According to r2SCAN+rVV10 with HSE06 band edges, the TiAl (101)/BaO-terminated BaZrO3 (001) interface has an n-type barrier height of 1.26 eV. According to r2SCAN+rVV10 with HSE06 band edges, the Ag (001)/KBr (001) interface has an n-type barrier height of 2.12 eV. In experiments on Ag on KBr, the Schottky barrier for electrons is 4.3 eV (single crystal, internal photoemission threshold). According to r2SCAN with HSE06 band edges, WIr3 on 4H-SiC (0001) (remark: this method failed its lab check) has an n-type barrier height of 1.60 eV and a p-type barrier height of 1.53 eV. According to r2SCAN+rVV10 with HSE06 band edges, ML SnS2 in contact with Pt (111) (remark: this method failed a lab check: a barrier's change between two contacts, against spectra) has an n-type barrier height of 0.306 eV and a p-type barrier height of 2.158 eV. According to r2SCAN with HSE06 band edges, LaSi on InP (001) (remark: this method failed a lab check: a barrier's change between two contacts on one III–V crystal; this method failed a lab check: a barrier's change between two nitrides or other such compounds on Si or Ge) has an n-type barrier height of 0.483 eV and a p-type barrier height of 0.853 eV. At the r2SCAN+rVV10 with HSE06 band edges level, SrZrO3 (010) (Pnma) covered by Ag (100) (Fm-3m) (remark: this method failed a lab check: a barrier's change between two metals on one substrate) shows an n-type barrier height of 1.82 eV and a p-type barrier height of 3.48 eV. According to r2SCAN+rVV10 with HSE06 band edges, P42/mnm MoO2(100) on Fm-3m SrO(100) (remark: this method failed a lab check: a barrier's change between two metals on one substrate) has an n-type barrier height of 3.96 eV and a p-type barrier height of 0.819 eV. According to r2SCAN+rVV10 with HSE06 band edges, Bi(0001) on CaSnO3(001) (orthorhombic perovskite structure) has an n-type barrier height of 0.81 eV.